Simulation summary

Rb2Sc2F4Br3Cl (I4mm) | r2SCAN meta-GGA | volume of the unit cell (Z = 2) 594.7 Å³ | volume per atom 24.78 Å³
S (sulphur) (Pmma) | PET-MAD-S 1.6 (machine-learned potential) | conventional cell volume 79.75 Å³ | number of atoms in the cell 4 | volume per atom 19.94 Å³
Sc3Te2Se2 (C2/m) | r2SCAN meta-GGA | conventional cell volume 365.3 Å³ | number of formula units Z 2
GdPtSi2 (Cmcm) | r2SCAN meta-GGA | cell volume V 293.1 Å³ | number of formula units Z 4